According to HSE06, Si(111)/WSi2(110) heterointerface with C atoms occupying Si sites (areal density 1.95 × 10¹⁴ cm⁻²) (remark: a lone dopant may differ; an idealized interface; the same calculation in r2SCAN failed its lab check) has an electron barrier of 0.88 eV and a hole barrier of 0.28 eV.
At the r2SCAN with HSE06 band edges level, a CuTe contact to diamond(001) (remark: this method failed its lab check) shows an electron barrier of 4.29 eV and a hole barrier of 1.01 eV.
According to r2SCAN with HSE06 band edges, Hf5Sn3 on 4H-SiC(000-1) (remark: this method failed its lab check) has an electron barrier of 1.37 eV and a hole barrier of 1.76 eV.
At the r2SCAN+rVV10 with HSE06 band edges level, the Cu(111)/single-layer SnS contact (remark: this method failed a lab check: a barrier's change between two contacts, against spectra) shows an electron barrier of 0.891 eV and a hole barrier of 1.25 eV.
At the r2SCAN with HSE06 band edges level, a CaSi contact to Si(001), with Li segregation (remark: this method failed its lab check) shows an electron barrier of 0.58 eV and a hole barrier of 0.54 eV.
At the r2SCAN+rVV10 with HSE06 band edges level, Pt(100) on TlCl(100) (remark: this method failed a lab check: a barrier's change between two metals on one substrate) shows an electron barrier of 1.10 eV and a hole barrier of 1.17 eV.
According to r2SCAN with HSE06 band edges, a TiZn3 contact to AlGaN2(0001) (remark: this method failed its lab check) has an electron barrier of 1.54 eV and a hole barrier of 2.64 eV.
According to r2SCAN+rVV10 with HSE06 band edges, Co2FeGa(110) on Ba3As14(010) (remark: this method failed a lab check: a barrier's change between two metals on one substrate) has an electron barrier of 0.868 eV and a hole barrier of 0.891 eV.